First-principles data

DFT-PBEsol gives Nb2Co (I4/mcm) a volume of 15 Å³ per atom.
DFT (r2SCAN) gives HfNiCuSi2 (I-4m2) a volume of 14 Å³ per atom.
DFT (r2SCAN) gives Nb5Ru6Sn (Immm) a volume of 16 Å³ per atom.
r2SCAN+rVV10 predicts that FeAlSb6 (C2/m) has a volume of 26 Å³ per atom.
r2SCAN+rVV10 predicts that CeEuTe4 (P4mm) has a volume of 31 Å³ per atom.
DFT (r2SCAN) gives Cu2CdGeTe4 (P1) a volume of 29 Å³ per atom.
hybrid DFT (HSE06) predicts that Fe2Co (P-3m1) (-1.5% biaxial strain in the (0001) plane) has a volume of 12 Å³ per atom.
DFT (r2SCAN) gives BaC (I41/amd) a volume of 33 Å³ per atom.
EAM (force field) gives NiPt2Cu5 (Pmmm) (remark: doubtful: it relaxed to a cell whose proportions differ from the given one's by over 8%) a volume of 12 Å³ per atom.
PET-OMat-S (machine-learned potential) predicts that V2PdN (R-3m) has a volume of 12 Å³ per atom.
DFT-PBEsol gives CoNi (C2/m) a volume of 10 Å³ per atom.
SevenNet-l3i5 (machine-learned potential) predicts that ZrTa3 (Fm-3m) has a volume of 19 Å³ per atom.